- Zn₂Au₂Y₂LaSi₄ (Immm, #71): r2SCAN occupation n_5d per La atom 2.5, centroid of the occupied La 5d PDOS (EF = 0) -2.41 eV, occupation n_4f per La atom 0.2, centroid of the occupied La 4f PDOS (EF = 0) -1.99 eV, occupation n_4d per Y atom 2.3, centroid of the occupied Y 4d PDOS (EF = 0) -2.41 eV
- Gd3Cu3Sb4 (I-43d): r2SCAN occupation n_5d per Gd atom 2.2, DOS-weighted average of E − E_VBM over occupied Gd 5d states -2.88 eV, occupation n_4f per Gd atom 7.1, DOS-weighted average of E − E_VBM over occupied Gd 4f states -5.65 eV, occupation n_3d per Cu atom 9.7, DOS-weighted average of E − E_VBM over occupied Cu 3d states -3.57 eV
- Zn₂(PO₄)(OH) (zinc hydroxide phosphate) (Pnnm, #58): r2SCAN occupation n_2p per O atom 5.2, DOS-weighted average of E − E_VBM over occupied O 2p states -3.54 eV
- ZnSb (zinc monoantimonide) (P2₁/c, #14): r2SCAN+rVV10 occupation n_3d per Zn atom 10, DOS-weighted average of E − E_VBM over occupied Zn 3d states -7.48 eV, occupation n_5s per Sb atom 1.8, DOS-weighted average of E − E_VBM over occupied Sb 5s states -9.47 eV, occupation n_5p per Sb atom 4.0, DOS-weighted average of E − E_VBM over occupied Sb 5p states -2.84 eV
- CsRb2Tl3Br6 (C2/m): r2SCAN+rVV10 occupation n_6p per Tl atom 0.8, occupation n_4p per Br atom 5.6, DOS-weighted average of E − E_VBM over occupied Br 4p states -1.31 eV
- CrN6H18I7 (C2/m): r2SCAN+U+rVV10 occupation n_5p per I atom 5.3, DOS-weighted average of E − E_VBM over occupied I 5p states -1.47 eV
- Rh₄GeAs₃ (Pm, #6): r2SCAN occupation n_4s per As atom 1.6, centroid of the occupied As 4s PDOS (EF = 0) -12.22 eV, occupation n_4p per As atom 3.3, centroid of the occupied As 4p PDOS (EF = 0) -4.83 eV
- Cu₂Y₂Sb (P4/mbm, #127): r2SCAN occupation n_4d per Y atom 2.2, centroid of the occupied Y 4d PDOS (EF = 0) -2.28 eV, occupation n_3d per Cu atom 9.7, centroid of the occupied Cu 3d PDOS (EF = 0) -3.40 eV, occupation n_5s per Sb atom 1.6, centroid of the occupied Sb 5s PDOS (EF = 0) -10.01 eV